Calculated properties

According to r²SCAN, Pd$_3$Cu$_2$Zn (space group P$\bar{3}$m1, trigonal) has an elastic stiffness C11 of 279 GPa, an elastic stiffness C12 of 128 GPa, an elastic stiffness C13 of 104 GPa, an elastic stiffness C33 of 304 GPa, an elastic stiffness C44 of 50.9 GPa and an elastic stiffness C14 of 33.9 GPa.
According to r²SCAN, NdMo2SbO9 (space group C2/c) has an elastic stiffness C11 of 115 GPa, an elastic stiffness C12 of 35.0 GPa, an elastic stiffness C13 of 27.0 GPa, an elastic stiffness C22 of 64.5 GPa, an elastic stiffness C23 of 32.9 GPa and an elastic stiffness C33 of 64.6 GPa.
According to r²SCAN, CuPdSbS$_3$ (space group P2$_1$2$_1$2$_1$, orthorhombic) has an elastic stiffness C11 of 58.1 GPa, an elastic stiffness C12 of 42.4 GPa, an elastic stiffness C13 of 41.4 GPa, an elastic stiffness C22 of 99.5 GPa, an elastic stiffness C23 of 45.2 GPa and an elastic stiffness C33 of 97.4 GPa.
At the r²SCAN level, Sc5Se4S (space group I4/m) shows an elastic stiffness C11 of 166 GPa, an elastic stiffness C12 of 51.1 GPa, an elastic stiffness C13 of 32.8 GPa, an elastic stiffness C33 of 212 GPa, an elastic stiffness C44 of 35.9 GPa and an elastic stiffness C66 of 44.8 GPa.
According to r²SCAN+rVV10, Pt$_3$P$_2$S$_8$ (space group P$\bar{3}$m1, trigonal) has an elastic stiffness C11 of 26.8 GPa, an elastic stiffness C12 of 10.5 GPa, an elastic stiffness C13 of 12.8 GPa, an elastic stiffness C33 of 39.0 GPa, an elastic stiffness C44 of 12.3 GPa and an elastic stiffness C14 of 2.4 GPa.
At the r²SCAN+rVV10 level, C$_{30}$H$_{32}$N$_2$ (space group P$\bar{1}$, triclinic) shows an elastic stiffness C45 of -4.0 GPa, an elastic stiffness C46 of -0.9 GPa and an elastic stiffness C56 of -2.1 GPa.
According to r²SCAN, U$_4$Re$_7$Si$_6$ (space group Im$\bar{3}$m, cubic) has an elastic stiffness C11 of 374 GPa, an elastic stiffness C12 of 133 GPa and an elastic stiffness C44 of 120 GPa.
According to r²SCAN, PON (phosphorus oxynitride) (space group P1, triclinic) has an elastic stiffness C45 of -0.2 GPa, an elastic stiffness C46 of -0.2 GPa and an elastic stiffness C56 of -0.6 GPa.
According to r²SCAN, Y$_2$CoZn$_2$ (space group C2/m, monoclinic) has an elastic stiffness C11 of 96.4 GPa, an elastic stiffness C12 of 58.4 GPa, an elastic stiffness C13 of 46.9 GPa, an elastic stiffness C22 of 88.4 GPa, an elastic stiffness C23 of 56.3 GPa and an elastic stiffness C33 of 114 GPa.
According to r²SCAN+U, perovskite EuFeO$_3$ has an elastic stiffness C11 of 259 GPa, an elastic stiffness C12 of 143 GPa, an elastic stiffness C13 of 134 GPa, an elastic stiffness C22 of 299 GPa, an elastic stiffness C23 of 131 GPa and an elastic stiffness C33 of 281 GPa.
According to r²SCAN+U, MgFeO(BO$_3$) warwickite has an elastic stiffness C11 of 307 GPa, an elastic stiffness C12 of 82.1 GPa, an elastic stiffness C13 of 102 GPa, an elastic stiffness C22 of 244 GPa, an elastic stiffness C23 of 91.5 GPa and an elastic stiffness C33 of 315 GPa.
According to r²SCAN, Nb7Fe6B8 (space group P6/m) has an elastic stiffness C11 of 453 GPa, an elastic stiffness C12 of 110 GPa, an elastic stiffness C13 of 139 GPa, an elastic stiffness C33 of 417 GPa and an elastic stiffness C44 of 199 GPa.